Calculated properties

We ran DFT (PBEsol) on C₂Ge₂HfSi₃ in P3m1, no. 156 and found that its unit-cell volume (8 atoms) is 117.4 Å³.